Compound  Space group  Method  Result
rhombohedral BaEuAsI  R3m, No. 160  r2SCAN+rVV10  sizes of spin moments (with spin-orbit coupling, Eu) 6.81 μB; net spin moment (with spin-orbit coupling) 6.97 μB per formula unit
GdTa7O19  P-6c2  r2SCAN  sizes of spin moments (with spin-orbit coupling, Gd) 6.87 μB; net spin moment (with spin-orbit coupling) 6.97 μB per formula unit
tetragonal EuTa2O6  P4/mmm, No. 123  r2SCAN  sizes of spin moments (with spin-orbit coupling, Eu) 6.63 μB
Cs3Sc2US6  C2/m  r2SCAN+rVV10  sizes of spin moments (with spin-orbit coupling, U) 2.30 μB; net spin moment (with spin-orbit coupling) 2.87 μB per formula unit
tetragonal Ti5CoSb2  I4/mcm, No. 140  r2SCAN  sizes of spin moments (with spin-orbit coupling, Co) 0.88 μB; net spin moment (with spin-orbit coupling) 2.74 μB per formula unit
Pu2N2F  C2/m  r2SCAN  sizes of spin moments (with spin-orbit coupling, Pu) 3.76 μB; sizes of spin moments (with spin-orbit coupling, N) 0.17 μB; net spin moment (with spin-orbit coupling) 8.67 μB per formula unit
PbPdNpSe3  P21/m  r2SCAN+rVV10  sizes of spin moments (with spin-orbit coupling, Np) 3.19 μB
tetragonal NiPtAu2  P4mm, No. 99  r2SCAN  sizes of spin moments (with spin-orbit coupling, Ni) 0.92 μB; sizes of spin moments (with spin-orbit coupling, Pt) 0.29 μB
monoclinic Rb2MoI2Br4  C2/m, No. 12  r2SCAN+U+rVV10  sizes of spin moments (with spin-orbit coupling, Mo) 1.60 μB
rhombohedral SrNi2Ir  R3m, No. 160  r2SCAN  sizes of spin moments (with spin-orbit coupling, Ni) 0.34 μB; sizes of spin moments (with spin-orbit coupling, Ir) 0.31 μB; net spin moment (with spin-orbit coupling) 0.89 μB per formula unit
Yb6IrO12  R-3  r2SCAN  sizes of spin moments (with spin-orbit coupling, Yb) 0.86 μB; sizes of spin moments (with spin-orbit coupling, Ir) 1.08 μB; sizes of spin moments (with spin-orbit coupling, O) 0.13 μB; net spin moment (with spin-orbit coupling) 8.34 μB per formula unit
rhombohedral Eu3SnI8  R-3m, No. 166  r2SCAN+rVV10  sizes of spin moments (with spin-orbit coupling, Eu) 6.90 μB; net spin moment (with spin-orbit coupling) 20.93 μB per formula unit